First-principles data

Within r2SCAN, CaPu2Se4 in I-42d is found to have a Vzz(Ca) of 1.68 ×10²¹ V/m², a Ca quadrupolar asymmetry parameter ηQ of 0.00, a magnitude of e²qQ/h at the Ca site of 1.66 MHz, a Ca NQR frequency ν_NQR (highest line) of 0.356 MHz, a Vzz(Se) of -2.47 ×10²¹ V/m² and a Se quadrupolar asymmetry parameter ηQ of 0.84. Within r²SCAN+rVV10, tetragonal Ga4Sb2SeSn in I-42m, No. 121 is found to have a Vzz(Sb) of 2.27 ×10²¹ V/m², a Sb quadrupolar asymmetry parameter ηQ of 0.00, a magnitude of e²qQ/h at the Sb site of 29.7 MHz, a Sb NQR frequency ν_NQR (highest line) of 8.92 MHz, a Vzz(Se) of 0.83 ×10²¹ V/m² and a Se quadrupolar asymmetry parameter ηQ of 0.00. monoclinic BaO3Te in P21/c, No. 14 was studied in r²SCAN+rVV10, where its Vzz(Ba) equals 10.6 ×10²¹ V/m², its Ba quadrupolar asymmetry parameter ηQ equals 0.68, its magnitude of e²qQ/h at the Ba site equals 60.6 MHz, its Ba NQR frequency ν_NQR (highest line) equals 32.6 MHz, its Vzz(Te) equals -46.7 ×10²¹ V/m² and its Te quadrupolar asymmetry parameter ηQ equals 0.14. triclinic C11H14BrNO2 in P-1, No. 2 was studied in r²SCAN+rVV10, where its Vzz(N) equals -7.13 ×10²¹ V/m², its N quadrupolar asymmetry parameter ηQ equals 0.26, its magnitude of e²qQ/h at the N site equals 3.52 MHz, its N NQR frequency ν_NQR (highest line) equals 2.87 MHz, its Vzz(Br) equals 73.2 ×10²¹ V/m² and its Br quadrupolar asymmetry parameter ηQ equals 0.09.